Calculations on RaSrZr2O6 (space group P4/mmm) with r2SCANh yield a unit cell volume of 146.8 Å³ and a number of formula units Z of 1.
Calculations on Ga3N4Sc (space group Pm-3m, #221) with r2SCAN meta-GGA yield a unit cell volume (8 atoms) of 79.92 Å³.
Calculations on Al3PAsSb (space group P3m1) with LAK yield a unit cell volume of 148.8 Å³ and a number of formula units Z of 1.
With r2SCAN meta-GGA, we obtain for delafossite CuLaO2 a unit cell volume (hexagonal axes) of 217.0 Å³ and a number of atoms in the cell of 12.